We ran GGA-PBEsol on FeSc2S4 (Fd-3m) (remark: other calculations of this phase find no net moment) and found that its magnetic moment is 4.00 μB per formula unit.

When Tl₄ThTe₄ (C2/m) is calculated with r2SCAN meta-GGA, the net magnetic moment is 0.00 μB/formula unit.

When Hg₄Te₃S (P4̄3m) is calculated with r2SCAN+rVV10, the total magnetic moment is 0.00 μB/formula unit.

When ScVF₆ (Fm3̄m) is calculated with r2SCAN meta-GGA, the net moment per formula unit is 0.00 μB.

We ran HSE06 hybrid DFT on Ni2CoTaO6 (R3) (remark: another spin order may be lower) and found that its net magnetic moment is 4.0 μB per formula unit.

When Gd2Co12P7 (P-6) is calculated with r2SCAN meta-GGA, the magnetic moment is 23.18 μB per formula unit.

When Mn₄Pt₅ (I4/mmm) is calculated with r2SCAN meta-GGA (remark: not the ground state), the total magnetic moment per formula unit is 17.88 μB.

When LuHfIr₂ (Fm3̄m) is calculated with GGA-PBE, the magnetic moment per formula unit is 0.00 μB.